{"formula": "Ag2MnI4", "sg": "P-42m", "case": "point defect Ga_Mn, 1 out of 4", "xc": "optPBE-vdW", "total spin magnetic moment of the cell [μ_B]": 16, "largest local spin magnetic moment μ_spin [μ_B]": 4.238}
{"formula": "MgB4", "sg": "Pnma", "case": "Ta substituting for Mg, 1 in 8", "xc": "PBEsol+SOC", "remark": "doubtful: the moment doesn't fit the electron count, so bands are partly filled on this k-mesh", "total spin magnetic moment of the cell [μ_B]": 0.692, "largest local spin magnetic moment μ_spin [μ_B]": 0.294, "largest absolute orbital contribution to an atom's magnetic moment [μ_B]": 0.117}
{"formula": "ordered MoS0.5Te1.5", "sg": "P3m1", "case": "point defect O_i^{0}, simulation box of 36 atoms", "xc": "DFT (r2SCAN)", "remark": "doubtful", "total spin magnetic moment of the cell [μ_B]": 0.176, "largest local spin magnetic moment μ_spin [μ_B]": 0.031}
{"formula": "Hf2Sn2S3Se5", "sg": "P3m1", "case": "Br substituting for Se (site 3 of 5), 1 in 15", "xc": "rVV10", "remark": "doubtful", "total spin magnetic moment of the cell [μ_B]": 0.388, "largest local spin magnetic moment μ_spin [μ_B]": 0.061}
{"formula": "In3GaP2As2", "sg": "P-4m2", "case": "point defect Pb_In (site 3 of 3), 1 out of 12", "xc": "SOGGA", "remark": "doubtful", "total spin magnetic moment of the cell [μ_B]": 0.204, "largest local spin magnetic moment μ_spin [μ_B]": 0.025}
{"formula": "Cd3Zn2S4Te", "sg": "C2", "case": "Au substituting for Cd (site 1 of 3), 1 in 9", "xc": "r2SCAN+D3(BJ)", "remark": "doubtful", "total spin magnetic moment of the cell [μ_B]": 0.500, "largest local spin magnetic moment μ_spin [μ_B]": 0.096}
{"formula": "FeSO4F", "sg": "C2/c", "case": "point defect Ni_Fe, 1 out of 4", "xc": "DFT (r2SCAN)", "remark": "not the ground state; doubtful: two programs disagree under PBEsol", "total spin magnetic moment of the cell [μ_B]": 16}
{"formula": "Hf2TiSnS8", "sg": "P3m1", "case": "point defect v_S^{0} (site 8 of 8), simulation box of 36 atoms", "xc": "r2SCAN+D3(BJ)", "remark": "doubtful: the moment doesn't fit the electron count, so bands are partly filled on this k-mesh", "total spin magnetic moment of the cell [μ_B]": 0.998, "largest local spin magnetic moment μ_spin [μ_B]": 0.119}
{"formula": "Cd3Zn5S4Se4", "sg": "P3m1", "case": "neutral Cd vacancy (site 2 of 3), 48-atom cell", "xc": "DFT (PBEsol)", "remark": "doubtful: the moment doesn't fit the electron count, so bands are partly filled on this k-mesh", "total spin magnetic moment of the cell [μ_B]": 0.735, "largest local spin magnetic moment μ_spin [μ_B]": 0.084}
{"formula": "potassium magnesium chloride", "sg": "P4/mbm", "case": "point defect Te_Cl (4-fold site), 1 out of 24", "xc": "r2SCAN+D3(BJ)", "total spin magnetic moment of the cell [μ_B]": 1, "largest local spin magnetic moment μ_spin [μ_B]": 0.522}
{"formula": "In2GaAl3P6", "sg": "P3m1", "case": "point defect Pb_In (site 1 of 2), 1 out of 6", "xc": "LAK", "remark": "doubtful", "total spin magnetic moment of the cell [μ_B]": 1}
{"formula": "indium germanate", "sg": "Fd-3m", "case": "point defect Rh_In, 1 out of 8", "xc": "DFT (PBEsol)", "total spin magnetic moment of the cell [μ_B]": 2, "largest local spin magnetic moment μ_spin [μ_B]": 1.204}
{"formula": "Mg2Al2Se5", "sg": "P-3m1", "case": "point defect Zn_Al, 1 out of 8", "xc": "DFT-LDA", "remark": "doubtful", "total spin magnetic moment of the cell [μ_B]": 0.000, "largest local spin magnetic moment μ_spin [μ_B]": 0.000}
{"formula": "MgY2O4", "sg": "Imma", "case": "point defect Zr_Y (6-fold site), 1 out of 8", "xc": "DFT (PBEsol)", "remark": "doubtful", "total spin magnetic moment of the cell [μ_B]": 0.217, "largest local spin magnetic moment μ_spin [μ_B]": 0.053}
{"formula": "monoclinic zinc tungstate", "case": "point defect Bi_W, 1 out of 8", "xc": "DFT (PBEsol)", "total spin magnetic moment of the cell [μ_B]": 0.996, "largest local spin magnetic moment μ_spin [μ_B]": 0.108}
{"formula": "iron(III) fluoride", "sg": "I41/amd", "case": "point defect Ru_Fe, 1 out of 8", "xc": "DFT (r2SCAN)", "total spin magnetic moment of the cell [μ_B]": 4, "largest local spin magnetic moment μ_spin [μ_B]": 4.154}